crystal  symmetry  theory  result  experimental value
ordered Mg0.6Hg0.4Se  #119  r2SCAN and r2SCAN+rVV10  refractive indices for light polarised (across c) 2.568; refractive indices for light polarised (along c) 2.396  -
tin(II) oxide  #31  r2SCAN  refractive indices for light polarised (along a) 2.728; refractive indices for light polarised (along b) 2.434; refractive indices for light polarised (along c) 2.371  SnO (P4/nmm): refractive index = 2.78 (at 589 nm)